HKMn2O9P2 in P21/m by r²SCAN+U => elastic constant (C44) 17.5 GPa, elastic constant (C55) 49.9 GPa, elastic constant (C66) 24.1 GPa, elastic constant (C15) -7.9 GPa, elastic constant (C25) -5.3 GPa, elastic constant (C35) -25.9 GPa
AlLa4Si3 in Pmm2 by r²SCAN => elastic constant (C44) 38.3 GPa, elastic constant (C55) 30.9 GPa, elastic constant (C66) 65.0 GPa